## Ge2 Ir1 Sm1 (Immm, No. 71)
r²SCAN results
remark: 4f levels left out
calculated band gap with SOC: 0.00 eV

## thallous chloroplatinate (Fm-3m, No. 225)
HSE06 with spin-orbit coupling where it matters, over all directions results
m_e*: 0.63 m_e

## Bi1 Co1 La4 Sb1 (Cmcm, No. 63)
r2SCAN+rVV10 results
avg. Bader charge (La): 1.23 e
avg. Bader charge (Co): -1.35 e
avg. Bader charge (Bi): -1.73 e
avg. Bader charge (Sb): -1.82 e

## Na3AgH4 (Pmn21)
r²SCAN results
electron density-of-states effective mass: 1.3 m_e
conduction band effective density of states N_c at 300 K: 3.8e+19 per cm³
CB1–CB2 separation: 0.47 eV
valence-band hole effective mass: 1.2 m_e
effective hole mass for density of states calculations: 1.9 m_e
effective valence band density of states (300 K): 6.7e+19 per cm³

## B2 Mg3 O8 Pd1 (C2/m, No. 12)
r²SCAN results
bulk modulus B: 152 GPa

## Fe6 Hf1 Zn6 (Immm, No. 71)
r²SCAN results
μ_Hf: -0.49 μ_B

## LuV0.75Mn0.25O3 (Pnma, No. 62), randomly substituted solid solution
HSE results
calculated bandgap: 1.36 eV

## V3CrRh (C2/m)
r²SCAN results
ω_p: 3.32 eV
root mean square (RMS) electron velocity on the Fermi surface: 2.57 ×10⁵ m/s
figure of merit ρ_0λ: 12.9 ×10⁻¹⁶ Ω m²
plasma frequency along the direction where it is lowest: 3.01 eV
Drude plasma energy (maximum over directions): 3.55 eV
ρλ along the most favorable axis: 11.2 ×10⁻¹⁶ Ω m²